{"formula": "Ba3BeN2S", "sg": "P4/mmm", "xc": "r2SCAN", "unit-cell volume [Å³]": 170.9, "number of formula units Z": 1}
{"formula": "cubic SnTa₃", "sg": "Pm-3n, no. 223", "xc": "PBEsol", "cell volume V [Å³]": 145.5, "number of atoms in the cell": 8}
{"formula": "monoclinic Mo₃S₆Se₂W", "sg": "Cm, no. 8", "xc": "LDA", "unit-cell volume [Å³]": 424.0, "number of atoms in the cell": 24}
{"formula": "chalcopyrite As₂MgSn", "xc": "PET-OMat-S (machine-learned potential)", "volume of the unit cell [Å³]": 458.0, "number of atoms in the cell": 16, "volume per atom [Å³]": 28.63}
{"formula": "tetragonal MoNbRhTa", "sg": "P4mm, no. 99", "xc": "SCAN", "volume of the conventional unit cell [Å³]": 64.68, "number of formula units Z": 1}
{"formula": "NaI", "sg": "Fm-3m", "xc": "HSE06", "unit-cell volume [Å³]": 273.4, "number of formula units Z": 4}
{"formula": "orthorhombic gold(I) iodide", "sg": "Cmme, no. 67", "xc": "r2SCAN+rVV10", "conventional cell volume (8 atoms) [Å³]": 257.2}
{"formula": "tetragonal BaHo₂O₅Pd", "sg": "P4/mbm, no. 127", "xc": "r2SCAN", "unit cell volume (18 atoms) [Å³]": 245.3, "volume per atom [Å³]": 13.63}
{"formula": "hexagonal dicobalt silicide", "sg": "P6₃/mmc, no. 194", "xc": "PET-OMat-S (machine-learned potential)", "cell volume [Å³]": 64.19, "number of atoms in the cell": 6}
{"formula": "cubic Fe₃MgO₄", "sg": "Pm-3m, no. 221", "xc": "mBEEF", "volume of the unit cell (8 atoms) [Å³]": 77.82, "volume per atom [Å³]": 9.728}
{"formula": "orthorhombic Ag₄CuMg₃", "sg": "C222, no. 21", "xc": "LDA", "unit cell volume (Z = 2) [Å³]": 255.6, "volume per atom [Å³]": 15.97}
{"formula": "tetragonal GeNi₆Ti", "sg": "P4/mmm, no. 123", "xc": "r2SCAN+rVV10", "cell volume (8 atoms) [Å³]": 88.74}
{"formula": "tetragonal CdGe₂SnTe₄", "sg": "P4/mmm, no. 123", "xc": "r2SCAN+rVV10", "cell volume V [Å³]": 222.6, "number of atoms in the cell": 8}
{"formula": "trigonal Pt₉SnTi₂", "sg": "P-3m1, no. 164", "xc": "r2SCAN", "conventional cell volume [Å³]": 186.0, "number of formula units Z": 1, "volume per atom [Å³]": 15.50}
{"formula": "orthorhombic KNaTe₃", "sg": "Pmmn, no. 59", "xc": "r2SCAN+rVV10", "unit cell volume (10 atoms) [Å³]": 330.9}
{"formula": "hexagonal aluminum nitride", "sg": "P6₃/mmc, no. 194", "xc": "r2SCAN+rVV10", "cell volume V [Å³]": 61.21, "number of atoms in the cell": 4}